DFT results

r²SCAN+rVV10 gives amorphous Se-Ge-S (19 at.% Ge and 9 at.% S, balance Se) (remark: a learned potential made the glass; this method failed its lab check; its conductivities tend to be low) a κ at 300 K in the Allen-Feldman model of 0.134 W m⁻¹ K⁻¹ and a Dth at 300 K of 0.106 mm²/s.
r²SCAN+rVV10 predicts that amorphous Ge-Te-As-Se (24 at.% Te, 17 at.% As and 13 at.% Se, balance Ge) (remark: a learned potential made the glass; this method failed its lab check; its conductivities tend to be low) has a κ at 300 K in the Allen-Feldman model of 0.180 W m⁻¹ K⁻¹ and a Dth at 300 K of 0.126 mm²/s.
r²SCAN+rVV10 gives amorphous Ge-Se-As (34 at.% Se and 25 at.% As, balance Ge) (remark: a learned potential made the glass; this method failed its lab check; its conductivities tend to be low) a κ at 300 K in the Allen-Feldman model of 0.206 W m⁻¹ K⁻¹ and a Dth at 300 K of 0.136 mm²/s.
r²SCAN+rVV10 gives amorphous silicon aluminum barium oxide (Si0.49Al0.26Ba0.25O1.62) (remark: a learned potential made the glass; this method failed its lab check; its conductivities tend to be low) a κ at 300 K in the Allen-Feldman model of 0.661 W m⁻¹ K⁻¹ and a Dth at 300 K of 0.361 mm²/s.
r²SCAN+rVV10 gives amorphous tin silicon gallium oxide (Sn0.7Si0.21Ga0.09O1.955) (remark: a learned potential made the glass; this method failed its lab check; its conductivities tend to be low) a κ at 300 K in the Allen-Feldman model of 0.661 W m⁻¹ K⁻¹ and a Dth at 300 K of 0.293 mm²/s.
r²SCAN+rVV10 predicts that amorphous ITO (In:Sn = 51:49) (remark: a learned potential made the glass; this method failed its lab check; its conductivities tend to be low) has a κ at 300 K in the Allen-Feldman model of 0.805 W m⁻¹ K⁻¹ and a Dth at 300 K of 0.323 mm²/s.
r²SCAN+rVV10 gives amorphous Na13.3O60Si26.7 (remark: a learned potential made the glass; this method failed its lab check; its conductivities tend to be low) a κ at 300 K in the Allen-Feldman model of 0.773 W m⁻¹ K⁻¹ and a Dth at 300 K of 0.418 mm²/s.
r²SCAN+rVV10 gives amorphous Ta51Ba25Si17Zr7 oxide (remark: a learned potential made the glass; this method failed its lab check; its conductivities tend to be low) a κ at 300 K in the Allen-Feldman model of 0.562 W m⁻¹ K⁻¹ and a Dth at 300 K of 0.277 mm²/s.
r²SCAN+rVV10 predicts that amorphous As-Se-S-Ag (23 at.% Se, 22 at.% S and 21 at.% Ag, balance As) (remark: a learned potential made the glass; this method failed its lab check; its conductivities tend to be low) has a κ at 300 K in the Allen-Feldman model of 0.198 W m⁻¹ K⁻¹ and a Dth at 300 K of 0.119 mm²/s.
r²SCAN+rVV10 predicts that amorphous Si63Al27B10 oxide (remark: a learned potential made the glass; this method failed its lab check; its conductivities tend to be low) has a κ at 300 K in the Allen-Feldman model of 0.901 W m⁻¹ K⁻¹ and a Dth at 300 K of 0.506 mm²/s.
r²SCAN+rVV10 predicts that amorphous aluminum hafnium oxide (Al0.75Hf0.25O1.625) (remark: a learned potential made the glass; this method failed its lab check; its conductivities tend to be low) has a κ at 300 K in the Allen-Feldman model of 1.08 W m⁻¹ K⁻¹ and a Dth at 300 K of 0.436 mm²/s.
r²SCAN+rVV10 gives amorphous indium gallium tin zinc oxide (In0.49Ga0.19Sn0.18Zn0.14O1.52) (remark: a learned potential made the glass; this method failed its lab check; its conductivities tend to be low) a κ at 300 K in the Allen-Feldman model of 0.806 W m⁻¹ K⁻¹ and a Dth at 300 K of 0.319 mm²/s.
r²SCAN+rVV10 gives amorphous hafnium tantalum zirconium lanthanum oxide (Hf0.7Ta0.12Zr0.1La0.08O2.02) (remark: a learned potential made the glass; this method failed its lab check; its conductivities tend to be low) a κ at 300 K in the Allen-Feldman model of 0.824 W m⁻¹ K⁻¹ and a Dth at 300 K of 0.331 mm²/s.
r²SCAN+rVV10 predicts that amorphous silicon magnesium oxide (Si0.65Mg0.35O1.65) (remark: a learned potential made the glass; this method failed its lab check; its conductivities tend to be low) has a κ at 300 K in the Allen-Feldman model of 0.992 W m⁻¹ K⁻¹ and a Dth at 300 K of 0.492 mm²/s.
r²SCAN+rVV10 predicts that amorphous S-As (26 at.% As, balance S) (remark: a learned potential made the glass; this method failed its lab check; its conductivities tend to be low) has a κ at 300 K in the Allen-Feldman model of 0.174 W m⁻¹ K⁻¹ and a Dth at 300 K of 0.125 mm²/s.
r²SCAN+rVV10 gives amorphous Te23.2O58.9Li10.7Zn7.1 (remark: a learned potential made the glass; this method failed its lab check; its conductivities tend to be low) a κ at 300 K in the Allen-Feldman model of 0.498 W m⁻¹ K⁻¹ and a Dth at 300 K of 0.228 mm²/s.